DFT results

* BW2 (space group No. 140): PBE volume of the unit cell 149.1 Å³, number of formula units Z 4, volume per atom 12.43 Å³
* Ba6C8CoFe (space group No. 2): PET-OMat-S (machine-learned potential) volume of the unit cell (Z = 1) 344.7 Å³
* Ir2S2Sc7 (space group No. 44): r2SCAN volume of the unit cell 425.7 Å³, number of formula units Z 2
* Fe4Ni (space group No. 87): PBEsol volume of the unit cell (10 atoms) 110.9 Å³
* La2NiO4 (space group No. 69): PBEsol volume of the unit cell (Z = 4) 363.3 Å³
* Cd3PbS2Se2 (space group No. 8): PET-MAD-S 1.6 (machine-learned potential) volume of the unit cell 446.3 Å³, number of formula units Z 2
* Mg3Se2Te (space group No. 63): r2SCAN+rVV10 volume of the unit cell (Z = 4) 534.5 Å³, volume per atom 22.27 Å³
* In4AlP3Sb2 (space group Imm2): PET-OMat-S (machine-learned potential) volume of the unit cell 578.1 Å³, number of formula units Z 2
* SrHg2PAs (space group P4mm): r2SCAN volume of the unit cell 140.9 Å³, number of formula units Z 1
* chalcopyrite CuInSe2: PET-OMat-S (machine-learned potential) volume of the unit cell (16 atoms) 405.7 Å³
* CoCu2O4 (space group No. 12): r2SCAN+U volume of the unit cell 140.7 Å³, number of formula units Z 2
* Al5As2InP4 (space group No. 8): PBEsol volume of the unit cell 528.9 Å³, number of atoms in the cell 24
* AlCNb2 MAX phase (space group No. 194): r2SCAN volume of the unit cell 116.2 Å³, number of atoms in the cell 8, volume per atom 14.52 Å³
* FeSSe (space group No. 31): PBEsol volume of the unit cell (6 atoms) 86.69 Å³, volume per atom 14.45 Å³
* AlAs4B3 (space group No. 44): LDA volume of the unit cell (16 atoms) 303.5 Å³
* Pt4RuTa (space group No. 216): MS-B86bl volume of the unit cell 379.1 Å³, number of formula units Z 4, volume per atom 15.79 Å³
* CuInMn2S4 (space group No. 121): PBEsol volume of the unit cell (16 atoms) 319.9 Å³
* Mn3TeO8 (space group P1): r2SCAN+U volume of the unit cell 124.0 Å³, number of atoms in the cell 12
* Cd2EuP2 (space group No. 164): r2SCAN volume of the unit cell 115.8 Å³, number of atoms in the cell 5
* F3Rh (space group No. 167): r2SCAN volume of the unit cell (hexagonal axes, Z = 6) 281.8 Å³
* AgLa2Zn7 (space group No. 38): SOGGA volume of the unit cell 379.9 Å³, number of formula units Z 2
* PtS3TeW (space group No. 156): r2SCAN+rVV10 volume of the unit cell (Z = 1) 124.1 Å³, volume per atom 20.69 Å³
* rock-salt LiBr (space group Fm-3m): r2SCAN+rVV10 volume of the unit cell (8 atoms) 161.0 Å³
* cinnabar-type HgSe (space group No. 154): rev-vdW-DF2 volume of the unit cell 160.7 Å³, number of formula units Z 3